Computed values

| formula | space group | system | functional | result |
|---|---|---|---|---|
| LaPd2O4 | No. 88 | - | DFT-r2SCAN | D_calc 7.61 g/cm3 |
| MgMnCr2Se6 | No. 146 | - | DFT-r2SCAN | magnetisation μ0M 0.51 T; spin polarization at EF 99 % |
| ferroelectric orthorhombic HfO2 | - | p-type carriers | PBEsol on HSE06 bands with spin–orbit coupling | high-energy cut-off of the phonon spectrum 96 meV |
| Ti2CBr2 | No. 166 | - | r²SCAN+rVV10 | E_form -1.3 eV atom⁻¹ |